Calculations on Sc<sub>2</sub>Se<sub>3</sub> (Immm) with LDA yield a unit cell volume (10 atoms) of 226.0 Å³ and a volume per atom of 22.60 Å³.
Calculations on HoPSe2S2 (P-1) with r2SCAN+rVV10 yield a conventional cell volume of 295.3 Å³ and a number of formula units Z of 2.
With OFR2, we obtain for Ba<sub>2</sub>CoO<sub>6</sub>U (Fm-3m) (remark: doubtful) a unit cell volume (Z = 4) of 539.2 Å³.
Calculations on TmMn9Ag2 (P63/mmc) with PBE yield a volume of the unit cell of 341.8 Å³ and a number of formula units Z of 2.
Calculations on Li<sub>2</sub>O<sub>2</sub>Sr (P-3m1) with PBEsol yield a cell volume V of 59.04 Å³ and a number of atoms in the cell of 5.
With r2SCAN+rVV10, we obtain for CdGa4Sb4Se (Imm2) a unit cell volume (20 atoms) of 568.0 Å³.
Calculations on C<sub>2</sub>SiZr (R3m) with PBEsol yield a volume of the unit cell (hexagonal axes) of 158.0 Å³ and a number of atoms in the cell of 12.
Calculations on AgCl<sub>5</sub>K<sub>4</sub> (R-3m) with PBEsol yield a cell volume (hexagonal axes, Z = 3) of 831.5 Å³.
With PBEsol, we obtain for ordered Ga<sub>0.5</sub>Al<sub>0.5</sub>As (P3m1) a unit cell volume (12 atoms) of 275.9 Å³.
Calculations on F<sub>6</sub>LiRbZr (F-43m) with PBE yield a unit cell volume of 592.9 Å³ and a number of atoms in the cell of 36.
With PBEsol+U, we obtain for LaCuO2 (P63/mmc) a cell volume (Z = 2) of 143.6 Å³.
With r²SCAN, we obtain for Ga<sub>3</sub>La (Pm-3m) a unit cell volume (4 atoms) of 88.02 Å³.